compound & symmetry & method & result \\
\hline
C14H8N6O4Pb & P21212, No. 18 & r2SCAN+rVV10 & principal component of the electric field gradient at the lead site 7.91 ×10²¹ V/m²; quadrupole asymmetry parameter for lead 0.96 \\
BaNi2Cu & R3m & r²SCAN & principal component of the electric field gradient at the barium site -17.0 ×10²¹ V/m²; quadrupole asymmetry parameter for barium 0.00; unsigned quadrupole coupling constant (QCC) of Ba 96.7 MHz; maximum barium nuclear quadrupole resonance (NQR) frequency 48.4 MHz; principal component of the electric field gradient at the copper site 7.08 ×10²¹ V/m²; quadrupole asymmetry parameter for copper 0.00 \\
Hf3FeGa3Ge2 & P-62m, No. 189 & r²SCAN & principal component of the electric field gradient at the gallium site -9.25 ×10²¹ V/m²; quadrupole asymmetry parameter for gallium 0.17; unsigned quadrupole coupling constant (QCC) of Ga 38.2 MHz; maximum gallium nuclear quadrupole resonance (NQR) frequency 19.2 MHz; principal component of the electric field gradient at the germanium site -6.76 ×10²¹ V/m²; quadrupole asymmetry parameter for germanium 0.02 \\
Sc3Hf2Al3 & Immm, No. 71 & r²SCAN & principal component of the electric field gradient at the hafnium site -13.9 ×10²¹ V/m²; quadrupole asymmetry parameter for hafnium 0.28; unsigned quadrupole coupling constant (QCC) of Hf 1132 MHz; maximum hafnium nuclear quadrupole resonance (NQR) frequency 241 MHz \\